- trigonal Ag<sub>2</sub>Mg<sub>5</sub>Cd<sub>3</sub>I<sub>18</sub> in #150: r2SCAN+rVV10 unit cell volume 949.8 Å³, number of formula units Z 1
- columbite CoNb<sub>2</sub>O<sub>6</sub>: revPBE+D3 (remark: D3 may have made this false) unit cell volume (Z = 4) 408.2 Å³, volume per atom 11.34 Å³
- orthorhombic Mg<sub>6</sub>Pd<sub>2</sub>AlGa in #25: r2SCAN unit cell volume 190.3 Å³, number of atoms in the cell 10, volume per atom 19.03 Å³
- tetragonal NbMo<sub>2</sub>W in #123: LDA unit cell volume (Z = 1) 62.06 Å³